monoclinic Ca2NbMoO6 in #14, at 300 K; r²SCAN+U; single-grain lattice thermal conductivity κ_l (a axis, 100 nm grain) 4.3 W/mK; b-axis κ_ph within one 100 nm crystallite 4.1 W/mK; intragranular κ_lat along the c axis (grain size 100 nm) 4.3 W/mK
rhombohedral ScGaCr2O6 in #146, at 600 K; r²SCAN+U; single-grain lattice thermal conductivity κ_l (a axis, 100 nm grain) 5.3 W/mK; b-axis κ_ph within one 100 nm crystallite 5.3 W/mK; intragranular κ_lat along the c axis (grain size 100 nm) 5.2 W/mK
rhombohedral La2NiCoO6 in #148, at 600 K; r²SCAN+U; single-grain lattice thermal conductivity κ_l (a axis, 100 nm grain) 1.7 W/mK; b-axis κ_ph within one 100 nm crystallite 1.7 W/mK; intragranular κ_lat along the c axis (grain size 100 nm) 1.9 W/mK
monoclinic CuAl5Te8 in #5, at 300 K; r²SCAN+rVV10; single-grain lattice thermal conductivity κ_l (a axis, 100 nm grain) 2.8 W/mK; b-axis κ_ph within one 100 nm crystallite 2.8 W/mK; intragranular κ_lat along the c axis (grain size 100 nm) 2.9 W/mK
tetragonal Y2Ti2O5S2 in #139, at 300 K; r2SCAN meta-GGA; single-grain lattice thermal conductivity κ_l (a axis, 100 nm grain) 6.7 W/mK; b-axis κ_ph within one 100 nm crystallite 6.7 W/mK; intragranular κ_lat along the c axis (grain size 100 nm) 2.0 W/mK
RbYbO2 in R-3m, at 300 K; r2SCAN meta-GGA; single-grain lattice thermal conductivity κ_l (a axis, 100 nm grain) 8.6 W/mK; b-axis κ_ph within one 100 nm crystallite 8.6 W/mK; intragranular κ_lat along the c axis (grain size 100 nm) 3.7 W/mK
monoclinic RbNaTiO3 in #15, at 600 K; r2SCAN meta-GGA; single-grain lattice thermal conductivity κ_l (a axis, 100 nm grain) 1.6 W/mK; b-axis κ_ph within one 100 nm crystallite 1.3 W/mK; intragranular κ_lat along the c axis (grain size 100 nm) 3.6 W/mK
monoclinic Bi3FeO7 in #4, at 300 K; r²SCAN+U; single-grain lattice thermal conductivity κ_l (a axis, 100 nm grain) 1.4 W/mK; b-axis κ_ph within one 100 nm crystallite 1.7 W/mK; intragranular κ_lat along the c axis (grain size 100 nm) 1.2 W/mK